Calculated properties

ilmenite NaSbO3 (R-3) was studied in r2SCAN, where its C15 equals 5.2 GPa.

Within r2SCAN, the (10-2) surface plane of Cu4I3Br (Pm) (remark: perhaps lowered by a distortion) is found to have a surface energy γ of 0.04 J m⁻².

IrPt5Si3 (Amm2) was studied in r2SCAN, where its near-Fermi-level density of states (DOS, window half-width ≈ 0.2 eV) equals 0.406 states/eV per atom.

155Gd Mössbauer spectroscopy of Co11Gd3B4 (P6/mmm) was studied in r2SCAN, where its ⟨δ⟩ relative to the SmPd3 source equals 0.21 mm/s.